Computed values

* BGa2NP2 in Cm, monoclinic: PET-MAD-S 1.6 (machine-learned potential) lowest optical-branch frequency at the BZ center (negative for an imaginary mode) 137.9 cm-1